Calculated properties

We ran r2SCAN+U+rVV10 on SnMn<sub>2</sub>SiO<sub>6</sub> (I2<sub>1</sub>2<sub>1</sub>2<sub>1</sub>) and found that its cell volume V is 921.6 Å³ and its number of formula units Z is 8.
We ran r2SCAN on Al<sub>3</sub>As<sub>2</sub>Sb (P3m1) and found that its cell volume V is 150.0 Å³ and its number of atoms in the cell is 6.
We ran r2SCAN on Sn2GeC5 (Imm2) and found that its unit-cell volume (Z = 4) is 442.3 Å³.
When FeSeO (P2<sub>1</sub>/c) is calculated with r2SCAN, the unit cell volume (Z = 4) is 143.2 Å³.
We ran r2SCAN on Ba<sub>2</sub>GeS<sub>4</sub> (P2<sub>1</sub>/m) and found that its unit cell volume is 392.9 Å³ and its number of atoms in the cell is 14.
When BAl2As3 (P3m1) is calculated with PET-OMAD-S (machine-learned potential), the unit-cell volume (6 atoms) is 118.9 Å³ and the volume per atom is 19.82 Å³.
When Al<sub>4</sub>Ni<sub>5</sub>Sc (P4/mmm) is calculated with PET-OMat-S (machine-learned potential), the cell volume is 127.5 Å³ and the number of formula units Z is 1.
We ran r2SCAN+U on PdVSiO5 (Cmme) and found that its unit cell volume is 375.4 Å³ and its number of atoms in the cell is 32.